With r2SCAN, we obtain for Mo₅Mn in Cmmm an absorption cross section per unit volume of a small sphere in water from 400 to 700 nm of 9.8 μm²/μm³ and an absorption cross section per unit volume of a small sphere in water from 700 to 1350 nm of 3.0 μm²/μm³. Calculations on BaSiS₃ in C2/c with r²SCAN+rVV10 yield a root-mean-square displacement of Ba along one axis at 0 K of 0.043 Å, a root-mean-square displacement of Si along one axis at 0 K of 0.051 Å and a root-mean-square displacement of S along one axis at 0 K of 0.059 Å.